First-principles data

r2SCAN meta-GGA predicts that RbLa₃F₁₀ (space group No. 225) has a mean electron mass of 4.30 m_e.
r²SCAN+rVV10 gives amorphous Ge40Sb23Te37 (remark: a learned potential made the glass; this method failed its lab check; its conductivities tend to be low) a Allen-Feldman thermal conductivity (600 K) of 0.168 W/(m K).
r2SCAN meta-GGA predicts that MoRhPt₆ (space group No. 12) has a states at the Fermi level per eV per atom of its element (Mo 4d) of 0.83, a states at the Fermi level per eV per atom of its element (Rh 4d) of 1.54 and a states at the Fermi level per eV per atom of its element (Pt 5d) of 0.57.
r2SCAN meta-GGA predicts that Nb₇Mo (110) (space group No. 123) (outermost layer Nb₇Mo, subsurface Nb₇Mo) has a surface energy of 2.32 J/m2.